Simulation summary

formula & symmetry & case & functional & result \\
\hline
lithium hexafluoroniobate & R-3 & (0001) face, atoms: as cut & band alignment in G0W0 (on r²SCAN's bands) & surface quasiparticle ionisation energy (IE) from G_0W_0 13.15 eV; surface G0W0 electron affinity 3.37 eV \\
SnGa6O10F2 & C2/m & (201) face & band alignment in G0W0 (on r²SCAN's bands) & surface quasiparticle ionisation energy (IE) from G_0W_0 10.05 eV; electron affinity χ of the lowest-energy surface from G_0W_0 5.53 eV \\